According to r2SCAN, CaMg2Au (Pnma) has a flat-surface absorptance averaged over the solar spectrum of 24 %, a −ε1/ε2 at 350 nm of 1.46, an optical reflectance for 350 nm light of 63 %, a visible light transmittance of a film 10 nm thick of 33 %, a variation of reflectance R with polarisation at 350 nm of 8 points and a ratio of the second-largest to the largest principal plasma energy of 0.80.